Simulation summary

Task: estimate the DFT-r2SCAN result for ordered HfPdAgIn0.5Al0.5 (P-4m2).
Answer: width of the hyperbolic region 0.00 eV and average interband contribution to Im(ε) in the 800–2500 nm range 25

Q: What does DFT-r2SCAN give for Pd3IrCa2Sb4 (P-4m2)?
A: The width of the hyperbolic region is 0.00 eV and the average interband contribution to Im(ε) in the 800–2500 nm range is 36.

Task: estimate the DFT-r2SCAN result for Ga3Ni4Zr (R-3m).
Answer: width of the hyperbolic region 0.00 eV and average interband contribution to Im(ε) in the 800–2500 nm range 38

Q: What does DFT-r2SCAN give for InCu3La2 (Fmmm)?
A: The width of the hyperbolic region is 0.00 eV and the average interband contribution to Im(ε) in the 800–2500 nm range is 43.